Computed values

At the GGA-PBEsol level, Ho3SnN [Pm-3m] (wavelength: 633, thickness: 10) shows a redness a* of 0.00, a yellowness b* of -1, a chroma C* of 1, a share of sunlight that a flat surface absorbs of 49 %, a transmittance of daylight through a film 10 nm thick of 31 % and a width of the hyperbolic range of photon energy of 0.00 eV.